With GW (G0W0 from HSE06), we obtain for zinc indium tin antimonide (ZnIn2SnSb4) (I-42m, No. 121) a calculated band gap Eg of 0.43 eV.